First-principles data

LiVCoGa in F-43m was studied in r2SCAN, where its computed least direct gap equals 1.04 eV.